| Crystal | Symmetry | Theory | Result |
|---|---|---|---|
| Ba2FeI6 | Fm-3m | DFT-LDA | cell volume (Z = 4) 1167 Å³ |
| Pt2CuAl | Fm-3m | r²SCAN | cell volume (16 atoms) 220.2 Å³ |
| Ru3NiPt2Al6 intermetallic | #65 | GGA-PBEsol | cell volume 318.6 Å³; number of formula units Z 2 |
| ordered Zr0.25Ti0.75O2 | #6 | r²SCAN | cell volume 145.3 Å³; number of atoms in the cell 12 |
| InAl3P2Sb2 | #8 | r²SCAN | cell volume (16 atoms) 413.5 Å³ |
| silver copper palladium oxide AgCuPdO2 | #12 | r²SCAN | cell volume 252.6 Å³; number of formula units Z 4 |
| HfScGe2Sb2 | #74 | GGA-PBEsol | cell volume 490.2 Å³; number of formula units Z 4; volume per atom 20.43 Å³ |
| In2Ga2NAs3 | #8 | r²SCAN | cell volume 350.5 Å³; number of formula units Z 2; volume per atom 21.91 Å³ |
| LiGaO2 | Pna21 | HSE | cell volume 172.5 Å³; number of formula units Z 4; volume per atom 10.78 Å³ |
| LiAl3As2S2 | #26 | r²SCAN+rVV10 | cell volume (16 atoms) 340.5 Å³ |
| Fe3CoPtNi3 intermetallic | #25 | PET-OMat-S (machine-learned potential) | cell volume (Z = 1) 94.79 Å³ |
| AuIn intermetallic | #129 | GGA-PBEsol | cell volume 82.79 Å³; number of atoms in the cell 4 |
| Sm3NS3 | Pnma | r²SCAN | cell volume (28 atoms) 626.6 Å³ |
| Al2AsSbO8 | #65 | r²SCAN | cell volume 229.5 Å³; number of atoms in the cell 24 |
| FeCu2Al4 intermetallic | #166 | r²SCAN | cell volume (hexagonal axes, 21 atoms) 284.5 Å³ |
| Ti3TaNb2GeSi2 | Amm2 | GGA-PBEsol | cell volume 282.2 Å³; number of atoms in the cell 18 |
| TaPt2Se5Te | Cm | r²SCAN+D3(BJ) | cell volume 405.5 Å³; number of formula units Z 2 |
| Pb2Sn2SeSTe2 | #6 | vdW-DF-cx | cell volume (8 atoms) 234.0 Å³ |
| Ag2BiCl2F3 | #2 | HSE | cell volume (16 atoms) 382.1 Å³; volume per atom 23.88 Å³ |
| LiGa2SbO6 | #31 | r²SCAN | cell volume (Z = 2) 206.8 Å³; volume per atom 10.34 Å³ |
| mercury indium gallium selenide HgInGaSe2 | #156 | r²SCAN+rVV10 | cell volume 141.8 Å³; number of atoms in the cell 5 |
| La6Ag5In intermetallic | #65 | r²SCAN | cell volume (Z = 2) 679.4 Å³ |
| BaCa2La intermetallic | #123 | PET-OMAD-S (machine-learned potential) | cell volume 171.2 Å³; number of atoms in the cell 4; volume per atom 42.80 Å³ |
| gamma-InSe | - | PET-OMat-S+D3(BJ) (machine-learned potential) | cell volume (hexagonal axes, Z = 6) 351.5 Å³; volume per atom 29.29 Å³ |
| TaNi2 intermetallic | #65 | HSE | cell volume (Z = 4) 154.0 Å³ |
| RuCoPtSi6 | Cmmm | GGA-PBE | cell volume (36 atoms) 530.2 Å³; volume per atom 14.73 Å³ |
| ZnAl5 intermetallic | #10 | MACE-MPA-0 (machine-learned potential) | cell volume 97.93 Å³; number of formula units Z 1; volume per atom 16.32 Å³ |
| NaBiSe2 | P3m1 | r²SCAN | cell volume 133.5 Å³; number of atoms in the cell 4 |
| rock-salt RbCl | #225 | r²SCAN+rVV10, at 300 K with vibrations | cell volume 289.1 Å³; number of formula units Z 4 |
| WMoS2Se2 | #187 | optB88-vdW | cell volume 118.3 Å³; number of formula units Z 1 |
| MgZr6Al | Amm2 | EAM (force field) | cell volume 1077 Å³; number of formula units Z 6 |
| HfAu4Si | Cmmm | PET-MAD-S 1.6 (machine-learned potential) | cell volume 211.2 Å³; number of formula units Z 2 |